DFT results

As measured, Sb2S3 (Pnma) has a formation enthalpy of -158 kJ/mol (orthorhombic). r²SCAN+rVV10 predicts that stibnite Sb2S3 has an energy of formation of -0.32 eV per atom.
PBEsol gives Hg3Zn2Te5 (I-4m2, tetragonal) an energy of formation of -0.24 eV per atom.
r²SCAN+U predicts that CoSO4F (P-1, triclinic) has an energy of formation of -1.54 eV per atom.
r2SCAN gives AgPt2Mg (I4/mmm, tetragonal) an energy of formation of -0.47 eV per atom.
r2SCAN gives CoNbB (Pnma, orthorhombic) an energy of formation of -0.52 eV per atom.
LDA predicts that B3N2Sb (P-4m2) has an energy of formation of -0.26 eV per atom.
HSE06 predicts that AlNaS2 (C2/c, monoclinic) has an energy of formation of -1.33 eV per atom.
r²SCAN+U predicts that Ba3Fe2O6 (I4/mmm) has an energy of formation of -2.46 eV per atom.
r²SCAN+D4 gives Ag2Li4PoTe2 (P-3m1, trigonal) an energy of formation of -0.75 eV per atom.
r2SCAN predicts that AgLaCa2Se4 (Cmmm, orthorhombic) has an energy of formation of -1.87 eV per atom.
r²SCAN+U gives MnCaP4O12 (C2/c, monoclinic) an energy of formation of -2.62 eV per atom.
PET-MAD-S 1.6 (machine-learned potential) gives Pt2Cu2AsPS4 (Cm) an energy of formation of -0.52 eV per atom.
r²SCAN+rVV10 predicts that NaRbSe (P4/nmm, tetragonal) has an energy of formation of -1.31 eV per atom.
r²SCAN+rVV10 gives HfP2O6Cl2 (P-3m1, trigonal) an energy of formation of -2.54 eV per atom.
HSE06 predicts that Ag2HfSO6 (R3) has an energy of formation of -1.38 eV per atom.
r2SCAN gives SnPd3Sc4 (R-3m, rhombohedral) an energy of formation of -0.84 eV per atom.